[DFT-PBE] CsMn2P2 [I4/mmm]: magnetic moment = 3.64 μB per formula unit
[DFT-HSE06] FeCo4ZnGa2 [P4/mmm] (remark: another spin order may be lower): net moment = 7.80 μB/formula unit
[r²SCAN+D3(BJ)] D022 VPt3 [I4/mmm] (remark: other calculations of this phase find no net moment): magnetic moment = 1.02 μB/formula unit
[r²SCAN+U+rVV10] Cs2PbFeBr6 [Immm]: net moment per formula unit = 0.00 μB
[r²SCAN+rVV10] I-phase Cu2MoS4: magnetic moment = 0.00 μB per formula unit
[DFT-r2SCAN] Fe2Co4AlGe [R-3m]: total magnetic moment = 11.00 μB/formula unit
[PW91] NiWO4 [P2/c] (remark: other calculations of this phase find no net moment): total magnetic moment per formula unit = 2.00 μB
[rSCAN] TiZr2NbO8 [Pmmm] (remark: another spin order may be lower): magnetic moment per formula unit = 0.50 μB